DFT results

HSE06 gives Cd5Se3Te2 (space group Imm2) a lowest optical phonon frequency at Γ (imaginary shown as negative) of 32.39 cm⁻¹.

rVV10 gives LaHBrI (space group P63mc) a lowest optical phonon frequency at Γ (imaginary shown as negative) of 19.27 cm⁻¹.

HSE06 gives MoRh2Cu (space group Pmmm) a lowest optical phonon frequency at Γ (imaginary shown as negative) of 128.3 cm⁻¹.

PBEsol gives NiSi (space group P63/mmc) a lowest optical phonon frequency at Γ (imaginary shown as negative) of 183.0 cm⁻¹.

HSE06 predicts that Mg3CdSTe3 (space group R3m) has a lowest optical phonon frequency at Γ (imaginary shown as negative) of 51.78 cm⁻¹.

r2SCAN+D3(BJ) predicts that SO2Cl2 (space group Fdd2) (at 6 GPa) has a lowest optical phonon frequency at Γ (imaginary shown as negative) of -70.52 cm⁻¹.

HISS predicts that α-Ti (space group P63/mmc) (-2.4% biaxial strain in the (10-10) plane) has a lowest optical phonon frequency at Γ (imaginary shown as negative) of 75.97 cm⁻¹.

PBEsol gives Be3ZnSe4 (space group P-43m) a lowest optical phonon frequency at Γ (imaginary shown as negative) of 100.3 cm⁻¹.

PET-MAD-S 1.6 (machine-learned potential) predicts that TlCdRhBr6 (space group P312) has a lowest optical phonon frequency at Γ (imaginary shown as negative) of 17.87 cm⁻¹.

r2SCAN gives Zr3ScAg4 (space group I4mm) a lowest optical phonon frequency at Γ (imaginary shown as negative) of 67.04 cm⁻¹.

PET-MAD-S 1.6+D3(BJ) (machine-learned potential) gives SrMg2F6 (space group P-31m) a lowest optical phonon frequency at Γ (imaginary shown as negative) of 111.3 cm⁻¹.

PBEsol gives AgLiZnTe2 (space group P3m1) a lowest optical phonon frequency at Γ (imaginary shown as negative) of 32.87 cm⁻¹.

HSE06+D3(BJ) predicts that SbS2 (space group C2/m) (biaxial ε∥ = +1%, (001) plane) has a lowest optical phonon frequency at Γ (imaginary shown as negative) of 20.41 cm⁻¹.

SevenNet-0 (machine-learned potential) predicts that MgSnCl6 (space group R-3) has a lowest optical phonon frequency at Γ (imaginary shown as negative) of 87.10 cm⁻¹.

PBEsol gives NiCo3 (space group Pm-3m) a lowest optical phonon frequency at Γ (imaginary shown as negative) of 182.4 cm⁻¹.

r2SCAN gives W2AlC (space group P63/mmc) a lowest optical phonon frequency at Γ (imaginary shown as negative) of 55.50 cm⁻¹.

r2SCAN predicts that CoPdCu2N (space group P4/mmm) (biaxial ε∥ = -4.5%, (001) plane) has a lowest optical phonon frequency at Γ (imaginary shown as negative) of 150.2 cm⁻¹.

PBEsol predicts that HfRuIrAl (space group F-43m) has a lowest optical phonon frequency at Γ (imaginary shown as negative) of 173.8 cm⁻¹.

PBEsol predicts that In5AlSb4As2 (space group P3m1) has a lowest optical phonon frequency at Γ (imaginary shown as negative) of 23.23 cm⁻¹.

PBEsol gives PdNi2AgSn2 (space group Cmmm) (biaxial ε∥ = +2.4%, (100) plane) a lowest optical phonon frequency at Γ (imaginary shown as negative) of 24.23 cm⁻¹.

MACE-MPA-0+D3(BJ) (machine-learned potential) predicts that Sr2Ga2Si2PN5 (space group P1) has a lowest optical phonon frequency at Γ (imaginary shown as negative) of 74.38 cm⁻¹.

r2SCAN gives zinc-blende InP (space group F-43m) (-2% biaxial strain in the (110) plane) a lowest optical phonon frequency at Γ (imaginary shown as negative) of 303.3 cm⁻¹.

HSE06 gives Ag5SnSb (space group P4/mmm) a lowest optical phonon frequency at Γ (imaginary shown as negative) of 22.30 cm⁻¹.

PET-OMAD-S+D3(BJ) (machine-learned potential) gives tetragonal H4NBr (ε_[100] = +0.75%, uniaxial) a lowest optical phonon frequency at Γ (imaginary shown as negative) of 66.90 cm⁻¹.